Simulation summary

Calculations on monoclinic Bi2CaO4 (C2/m) (at 300 K) with r²SCAN+rVV10 yield a κ-weighted median phonon group velocity for transport along the most conductive direction of 2.0 km/s and a median τ_ph (heat carriers, highest-κ direction) of 5.5 ps.
Calculations on monoclinic Mn2O6Pd (C2/m) (at 600 K) with r²SCAN+U+rVV10 yield a κ-weighted median phonon group velocity for transport along the most conductive direction of 3.8 km/s and a median τ_ph (heat carriers, highest-κ direction) of 8.0 ps.
Calculations on triclinic sodium metaphosphate (P-1) (at 300 K) with r²SCAN yield a κ-weighted median phonon group velocity for transport along the most conductive direction of 2.1 km/s.
With r²SCAN, we obtain for CaSbAsO6 (P-31c) (at 300 K) a κ-weighted median phonon group velocity for transport along the most conductive direction of 2.9 km/s and a median τ_ph (heat carriers, highest-κ direction) of 12 ps.
Calculations on hexagonal ordered W0.5Mo0.5Te0.5Se1.5 (P-6m2) (at 600 K) with r²SCAN+rVV10 yield a v_median of heat carriers along the axis of smallest κ of 1.3 km/s and a median lifetime of heat-carrying phonons along the direction of lowest thermal conductivity of 73 ps.
With r²SCAN, we obtain for tetragonal Dy4FNa5O16Si4 (I-4) (at 300 K) a median heat-carrier speed of 2.9 km/s.
Calculations on monoclinic GaPSiSr2 (P2_1/m) (at 600 K) with r²SCAN+rVV10 yield a κ-weighted median phonon group velocity for transport along the most conductive direction of 1.9 km/s and a median τ_ph (heat carriers, highest-κ direction) of 4.0 ps.
With r²SCAN+rVV10, we obtain for BSeF (R3m) (at 300 K) a κ-weighted median phonon group velocity for transport along the most conductive direction of 3.2 km/s.
With r²SCAN, we obtain for monoclinic ordered Mg0.5Hg0.5S (Cm) (at 300 K) a κ-weighted median phonon group velocity for transport along the most conductive direction of 2.1 km/s and a median τ_ph (heat carriers, highest-κ direction) of 2.9 ps.
Calculations on CrBr3 (R-3) (at 600 K) with r²SCAN+U+rVV10 yield a v_median of heat carriers along the axis of smallest κ of 1.2 km/s and a median lifetime of heat-carrying phonons along the direction of lowest thermal conductivity of 10 ps.
Calculations on α-AgCuO4P (at 300 K) with r²SCAN yield a κ-weighted median phonon group velocity for transport along the most conductive direction of 1.4 km/s and a median τ_ph (heat carriers, highest-κ direction) of 3.7 ps.
Calculations on triclinic FeMg7O16Si4 (P-1) (at 300 K) with r²SCAN+U yield a v_median of heat carriers along the axis of smallest κ of 3.0 km/s and a median lifetime of heat-carrying phonons along the direction of lowest thermal conductivity of 7.8 ps.
With r²SCAN, we obtain for monoclinic MnSe4Ta2 (C2/m) (at 600 K) a v_median of heat carriers along the axis of smallest κ of 1.2 km/s and a median lifetime of heat-carrying phonons along the direction of lowest thermal conductivity of 6.0 ps.
With r²SCAN+rVV10, we obtain for C2H13B11KNO (C2/m) (at 300 K) a median heat-carrier speed of 2.2 km/s.
Calculations on trigonal IrO6RuSr (P312) (at 300 K) with r²SCAN yield a κ-weighted median phonon group velocity for transport along the most conductive direction of 2.0 km/s and a median τ_ph (heat carriers, highest-κ direction) of 10 ps.
Calculations on orthorhombic B5CaF3O7 (Cmc2_1) (at 300 K) with r²SCAN yield a median heat-carrier speed of 2.6 km/s.
Calculations on monoclinic lithium yttrium tungstate (P2/c) (at 300 K) with r²SCAN yield a κ-weighted median phonon group velocity for transport along the most conductive direction of 1.9 km/s and a median τ_ph (heat carriers, highest-κ direction) of 3.3 ps.
Calculations on monoclinic KO2Sb (C2/c) (at 300 K) with r²SCAN yield a κ-weighted median phonon group velocity for transport along the most conductive direction of 2.2 km/s and a median τ_ph (heat carriers, highest-κ direction) of 6.4 ps.
With r²SCAN+U, we obtain for triclinic BaCrO7P2 (P-1) (at 300 K) a κ-weighted median phonon group velocity for transport along the most conductive direction of 2.0 km/s and a median τ_ph (heat carriers, highest-κ direction) of 3.2 ps.
With r²SCAN+rVV10, we obtain for Ac2NI2Cl (Ibam) (at 600 K) a κ-weighted median phonon group velocity for transport along the most conductive direction of 1.6 km/s and a median τ_ph (heat carriers, highest-κ direction) of 2.6 ps.
With r²SCAN+U, we obtain for rhombohedral Ni3O7Zn (R-3) (at 600 K) a κ-weighted median phonon group velocity for transport along the most conductive direction of 3.5 km/s and a median τ_ph (heat carriers, highest-κ direction) of 14 ps.
Calculations on trigonal BaO6Ru2 (P-31m) (at 600 K) with r²SCAN yield a v_median of heat carriers along the axis of smallest κ of 1.7 km/s and a median lifetime of heat-carrying phonons along the direction of lowest thermal conductivity of 5.2 ps.
With r²SCAN+rVV10, we obtain for TaS3 (C2/m) (at 600 K) a κ-weighted median phonon group velocity for transport along the most conductive direction of 2.2 km/s and a median τ_ph (heat carriers, highest-κ direction) of 7.1 ps.
With r²SCAN, we obtain for hexagonal Ba3C3IrN3 (P6_3/m) (at 300 K) a median heat-carrier speed of 1.7 km/s.
Calculations on monoclinic Co2O4Sr (P2_1/m) (at 300 K) with r²SCAN+U yield a v_median of heat carriers along the axis of smallest κ of 2.5 km/s and a median lifetime of heat-carrying phonons along the direction of lowest thermal conductivity of 29 ps.
With r²SCAN, we obtain for orthorhombic AsBiCa2O6 (Cmc2_1) (at 300 K) a κ-weighted median phonon group velocity for transport along the most conductive direction of 2.0 km/s and a median τ_ph (heat carriers, highest-κ direction) of 7.1 ps.
With r²SCAN+rVV10, we obtain for hexagonal ordered W0.5Mo0.5TeSe (P-6m2) (at 600 K) a κ-weighted median phonon group velocity for transport along the most conductive direction of 2.1 km/s and a median τ_ph (heat carriers, highest-κ direction) of 18 ps.
Calculations on monoclinic NdS6Yb3 (P2_1/m) (at 600 K) with r²SCAN+rVV10 yield a v_median of heat carriers along the axis of smallest κ of 1.4 km/s and a median lifetime of heat-carrying phonons along the direction of lowest thermal conductivity of 11 ps.
Calculations on orthorhombic calcium scandate (Pnma) (at 300 K) with r²SCAN yield a κ-weighted median phonon group velocity for transport along the most conductive direction of 3.2 km/s and a median τ_ph (heat carriers, highest-κ direction) of 2.5 ps.
Calculations on tetragonal AsBa2BiCa2O (I4mm) (at 600 K) with r²SCAN+rVV10 yield a κ-weighted median phonon group velocity for transport along the most conductive direction of 1.9 km/s and a median τ_ph (heat carriers, highest-κ direction) of 5.8 ps.
With r²SCAN+U, we obtain for Mn(SeO3)2 (P21/c) (at 300 K) a κ-weighted median phonon group velocity for transport along the most conductive direction of 2.4 km/s and a median τ_ph (heat carriers, highest-κ direction) of 20 ps.
With r²SCAN, we obtain for monoclinic Nb2O8ZnZr (P2) (at 300 K) a v_median of heat carriers along the axis of smallest κ of 1.9 km/s and a median lifetime of heat-carrying phonons along the direction of lowest thermal conductivity of 4.3 ps.